Calculated properties

When AlInP2 (100) [P-4m2] [zincblende (110)] on top of CaF2 (110) [Fm-3m] is calculated with r²SCAN+rVV10 with HSE06 band edges, the valence offset (film less substrate) is 6.22 eV and the conduction offset (film less substrate) is -1.08 eV.
When InGaP2 (100) [P-4m2] [zincblende (110)] on top of ZnSnP2 (110) [I-42d] is calculated with r²SCAN+rVV10 with HSE06 band edges (remark: not checked against measurements), the valence offset (film less substrate) is -0.02 eV and the conduction offset (film less substrate) is 0.04 eV.
We ran r²SCAN+rVV10 with HSE06 band edges on I-42d CdGeAs2(110) on P63/mmc InSe(0001) and found that its valence offset (film less substrate) is 0.601 eV and its conduction offset (film less substrate) is -0.0668 eV.
When KCuO2 (110) [Cmcm] on top of ZnO (10-10) [P63mc] is calculated with r²SCAN+rVV10 with HSE06 band edges, the valence offset (film less substrate) is -1.39 eV and the conduction offset (film less substrate) is -0.972 eV.